First-principles data

DFT (r2SCAN) gives Li$_2$SrPaF$_8$ (I$\bar{4}$, No. 82) a μ$_{0M}$ of 0.073 T.

DFT (r2SCAN) predicts that Na$_2$PaNpO$_6$ (P2$_1$/c, No. 14) has a μ$_{0M}$ of 0.16 T.

r²SCAN+U predicts that TlMn$_4$O$_8$ (C2/m, No. 12) has a μ$_{0M}$ of 0.77 T and a spin polarization at the Fermi level of 100 %.

r²SCAN+U gives La$_3$UO$_7$ (Cmcm, No. 63) a μ$_{0M}$ of 0.065 T.

DFT (r2SCAN) gives Co$_3$Si (Pm$\bar{3}$m, No. 221) a μ$_{0M}$ of 1.19 T and a spin polarization at the Fermi level of -41 %.

DFT (r2SCAN) gives HfV$_6$Sn$_6$ (P6/mmm, No. 191) a μ$_{0M}$ of 0.038 T and a spin polarization at the Fermi level of 10 %.

r²SCAN+rVV10 predicts that InTiTe$_2$ (P$\bar{3}$m1, No. 164) has a μ$_{0M}$ of 0.084 T and a spin polarization at the Fermi level of 47 %.

DFT (r2SCAN) predicts that Eu2CuN2 (I4/mmm) has a μ$_{0M}$ of 1.88 T and a spin polarization at the Fermi level of 99 %.

DFT (r2SCAN) gives L11 CoPt (R-3m) a μ$_{0M}$ of 0.97 T and a spin polarization at the Fermi level of -62 %. In the lab, CoPt (L1_0, P4/mmm) shows a saturation magnetisation of 0.99 T (298 K).